First-principles data

At the EAM (force field) level, monoclinic Fe3Ni2 (space group C2/m) shows a cell volume of 111.1 Å³ and a number of formula units Z of 2.
At the DFT (LDA) level, NiAs-type PtBi (space group P63/mmc) shows a unit-cell volume of 87.94 Å³ and a number of formula units Z of 2.
At the DFT-PBE level, rhombohedral Ca2Hg3Ge (space group R-3m) shows a cell volume (hexagonal axes, 18 atoms) of 456.1 Å³.
At the SevenNet-0 (machine-learned potential) level, cubic Fe3Si (space group Pm-3m) shows a volume of the conventional unit cell of 45.20 Å³ and a number of formula units Z of 1.
According to DFT (LDA), tetragonal TlGaSeTe (space group P42/mcm) has a volume of the unit cell of 431.1 Å³ and a number of atoms in the cell of 16.
According to DFT-PBEsol, orthorhombic Pb3Sn2O7 (space group Cmcm) has a volume of the conventional unit cell of 696.2 Å³, a number of formula units Z of 4 and a volume per atom of 14.50 Å³.
According to PBE+D3(BJ), GaS (space group R-3m) has a unit-cell volume (hexagonal axes) of 258.1 Å³, a number of formula units Z of 6 and a volume per atom of 21.50 Å³.
At the DFT-r2SCAN level, rhombohedral SrPtGa2 (space group R-3m) shows a cell volume V (hexagonal axes, Z = 3) of 267.0 Å³ and a volume per atom of 22.25 Å³.
According to DFT-PBEsol, orthorhombic Fe4Co3Mn (space group Pmmm) (remark: doubtful) has a volume of the conventional unit cell of 82.44 Å³ and a number of formula units Z of 1.
At the DFT-r2SCAN level, monoclinic Ag2Cd3 (space group C2/m) shows a cell volume (Z = 2) of 191.4 Å³ and a volume per atom of 19.14 Å³.
According to PET-OMat-S (machine-learned potential), bcc Ca has a cell volume (2 atoms) of 83.97 Å³.
At the DFT-PBEsol level, Ag4Bi (space group Ccce) shows a unit-cell volume of 413.3 Å³ and a number of formula units Z of 4.
According to DFT-r2SCAN, monoclinic Cu2ZnSiSe2S2 (space group Pc) has a unit cell volume (16 atoms) of 311.4 Å³.
At the DFT-r2SCAN level, rock salt GeS shows a unit cell volume of 156.3 Å³, a number of formula units Z of 4 and a volume per atom of 19.54 Å³.
At the optB86b-vdW level, tetragonal CdZn3O4 (space group P-4m2) shows a unit cell volume of 104.6 Å³ and a number of formula units Z of 1.
At the r2SCAN+U level, MnV2F6 (space group P42/mnm) shows a unit-cell volume of 229.3 Å³ and a number of formula units Z of 2.
At the DFT-PBEsol level, monoclinic InAl4BN6 (space group Cm) shows a conventional cell volume of 249.8 Å³ and a number of formula units Z of 2.
At the DFT-r2SCAN level, cubic MnTiF6 (space group Fm-3m) shows a conventional cell volume (Z = 4) of 498.3 Å³ and a volume per atom of 15.57 Å³.
At the DFT-r2SCAN level, cubic Rb2NaAgF6 (space group Fm-3m) shows a cell volume V (Z = 4) of 639.6 Å³.
According to DFT-r2SCAN, tetragonal CaSi2 has a unit cell volume (Z = 4) of 245.4 Å³.
According to DFT-PBE, hexagonal TaN (space group P6/mmm) has a unit-cell volume (6 atoms) of 70.08 Å³.
According to DFT-HSE06, rhombohedral LiBi2SbO6 (space group R3) has a volume of the conventional unit cell (hexagonal axes, 30 atoms) of 407.4 Å³ and a volume per atom of 13.58 Å³.
At the r2SCAN+rVV10 level, hexagonal SnICl (space group P63mc) shows a unit cell volume (6 atoms) of 208.2 Å³.
According to DFT-PBEsol, tetragonal CaPdSi2Ge (space group I4mm) has a cell volume V of 180.6 Å³ and a number of formula units Z of 2.
According to DFT-r2SCAN, orthorhombic La4Pd3Si (space group Pmm2) has a volume of the conventional unit cell of 208.0 Å³ and a number of atoms in the cell of 8.
According to SevenNet-0 (machine-learned potential), hexagonal Cu2NiTe3 (space group P-6m2) has a unit cell volume of 297.5 Å³ and a number of atoms in the cell of 12.
At the BEEF-vdW level, monoclinic LaCu3Ge (space group Cm) shows a unit cell volume of 183.9 Å³, a number of formula units Z of 2 and a volume per atom of 18.39 Å³.
According to DFT-r2SCAN, CsCl-type CsAu has a volume of the unit cell (Z = 1) of 78.60 Å³.
At the DFT-r2SCAN level, moganite (SiO2) shows a unit cell volume (Z = 12) of 455.3 Å³.
At the DFT-r2SCAN level, FrGeF5 (space group Imma) shows a unit-cell volume of 535.6 Å³ and a number of formula units Z of 4.
At the PBE+D3(BJ) level, rhombohedral In2SeS (space group R3m) shows a unit cell volume (hexagonal axes) of 329.2 Å³ and a number of formula units Z of 3.
According to DFT-PBE, cubic W3Au (space group Fm-3m) has a volume of the conventional unit cell (16 atoms) of 265.4 Å³ and a volume per atom of 16.59 Å³.